First-principles data

Calculations on TaNbCo6 in P4/mmm (1 + 1 superlattice) with WC yield a density of states N(E) averaged over approximately E_F ± 0.4 eV of 1.069 states/eV per atom.

Calculations on a substitutional Zr impurity at the Tm site (Zr_Tm) in half-Heusler PtSbTm (sublattice concentration 1/8) with GGA-PBEsol yield a density of states N(E) averaged over approximately E_F ± 0.4 eV of 2.133 states/eV per atom, a spin polarization near E_F of -85.55 %, a M_tot per cell of 11 μB and a largest atomic spin magnetic moment of 1.506 μB.

Calculations on hexagonal CaIn₄Mg₆ in P6̄m2, #187 with mTASK yield a density of states N(E) averaged over approximately E_F ± 0.4 eV of 0.298 states/eV per atom.

Calculations on a substitutional Ni impurity at the Co site (Ni_Co) (next to 12 Co) in trigonal Co₅RhRu₂ in P3m1, #156 (with 20% nickel) with HISS yield a density of states N(E) averaged over approximately E_F ± 0.4 eV of 0.371 states/eV per atom, a spin polarization near E_F of -29.59 %, a M_tot per cell of 12.6 μB and a largest atomic spin magnetic moment of 2.316 μB.

With OFR2, we obtain for trigonal ordered Hf₀.₈Zr₀.₂Se₁.₆Te₀.₄ in P3m1, #156 (under an applied pressure of 6 GPa) a density of states N(E) averaged over approximately E_F ± 0.4 eV of 0.190 states/eV per atom.

With GGA-PBEsol, we obtain for the neutral C vacancy (V_C) in hexagonal CGaMnTi in P6̄m2, #187 (periodic cell with 32 atoms) a density of states N(E) averaged over approximately E_F ± 0.4 eV of 0.678 states/eV per atom, a spin polarization near E_F of -13.19 %, a M_tot per cell of 9.246 μB and a largest atomic spin magnetic moment of 1.213 μB.

Calculations on monoclinic Sc₆SiSn₂Te₃ in C2/m, #12 (under an applied pressure of 1 GPa) with HSE06 yield a density of states N(E) averaged over approximately E_F ± 0.4 eV of 0.166 states/eV per atom.

Calculations on orthorhombic Ca₅Hg₅LiSn in Imm2, #44 (constrained to the LiCa₅Zn₅Sn lattice) with HSE06 yield a density of states N(E) averaged over approximately E_F ± 0.4 eV of 0.400 states/eV per atom.

With GFN1-xTB (tight binding), we obtain for tetragonal CSi₇ in P4̄m2, #115 a density of states N(E) averaged over approximately E_F ± 0.4 eV of 0.094 states/eV per atom.

Calculations on trigonal HfTe₄V in P3̄m1, #164 ((1,1) superlattice) with rVV10 yield a density of states N(E) averaged over approximately E_F ± 0.4 eV of 0.623 states/eV per atom, a spin polarization near E_F of 55.72 %, a Voigt–Reuss–Hill shear modulus of 14.50 GPa, an E_VRH of 37.91 GPa, a C11 of 60.25 GPa and a C12 of 31.05 GPa.

Calculations on monoclinic Ir₅Pd₅Ta₂ in P2/c, #13 ((2,2) superlattice) with HISS yield a density of states N(E) averaged over approximately E_F ± 0.4 eV of 0.460 states/eV per atom.

With HSEsol, we obtain for a neutral Nb-on-Ge antisite in Nb4AlGeC2 in P-6m2 (32-atom cell) a density of states N(E) averaged over approximately E_F ± 0.4 eV of 0.311 states/eV per atom.

With r²SCAN+rVV10, we obtain for trigonal CrNV in P31m, #157 ((1,1) superlattice) a density of states N(E) averaged over approximately E_F ± 0.4 eV of 0.863 states/eV per atom.

Calculations on Ag4Co3IrTe8 in R-3m (-3% biaxial strain in the (0001) plane) with r²SCAN yield a density of states N(E) averaged over approximately E_F ± 0.4 eV of 0.383 states/eV per atom, an E_strained − E_unstrained of 16.57 meV per atom and a mean in-plane stress σ_∥ (positive = tensile) of -3.389 GPa.

Calculations on trigonal Al₂Ba₂S₉SnSr in P3̄m1, #164 with r²SCAN yield a density of states N(E) averaged over approximately E_F ± 0.4 eV of 0.507 states/eV per atom.

With r²SCAN+D3(BJ), we obtain for triclinic C₁₀H₁₂Cl₂AgN₄O₂ in P1̄, #2 (remark: doubtful: a missing or small moment may come from starting with too little spin, or none) a density of states N(E) averaged over approximately E_F ± 0.4 eV of 0.088 states/eV per atom.